According to r2SCAN with HSE06 band edges, interstitial H in Cu2HgGeSeS3 (space group Cm) has a (+/0) defect level above the top of the valence band of 0.94 eV and a (+/0) defect level below the bottom of the conduction band of 0.01 eV.
At the r2SCAN meta-GGA level, BaB4O6F2 (space group Cc) shows a bulk/shear modulus ratio of 1.85, a speed of sound (longitudinal) of 4.85 km s⁻¹, a shear wave velocity of 2.72 km s⁻¹, a Debye velocity of 3.02 km s⁻¹, a Debye characteristic temperature of 367 K and a minimal lattice thermal conductivity (k_min) of 0.95 W m-1 K-1.
According to HSE06 hybrid DFT, holmium incorporated on the sodium sublattice in O3-NaRhO2 (space group R-3m) (remark: further charges may be stable; 4f levels left out) has a (2+/+) defect level above the top of the valence band of 1.99 eV and a (2+/+) defect level below the bottom of the conduction band of 1.23 eV.
At the r2SCAN+rVV10 shifted to the HSE06 gap level, C14H12N2O4SZn (space group P-1) shows a long-wavelength refractive index of 1.86, an optical permittivity ε_opt of 3.48, a refractive index at 589 nm of 1.95, a static electronic birefringence of 0.486, a birefringence at 589 nm of 0.599 and a νd of 13.
According to r2SCAN meta-GGA, InBiO3 (space group Pna2_1) (uniaxially strained by -0.8% along [010]) (remark: doubtful) has an average electron effective mass of 0.89 m_0.
At the r2SCAN+rVV10 with HSE06 band edges level, lanthanum at the strontium position (La_Sr) in Sr6SeS5 (space group C2/m) (Wyckoff site 4i, x = 0.25, y = 0, z = 0.75) shows a (+/0) defect level above the top of the valence band of 3.30 eV and a (+/0) defect level below the bottom of the conduction band of 0.05 eV.
According to r2SCAN meta-GGA, GeSiAs2 (space group Cm) has an ion-clamped dielectric constant (r²SCAN) of 9.54.
At the r2SCAN+rVV10 with HSE06 band edges level, Pnma GeS(100) on Fm-3m LaP(100) shows a VBM of GeS relative to LaP of -0.290 eV and a CBM of GeS relative to LaP of 1.32 eV.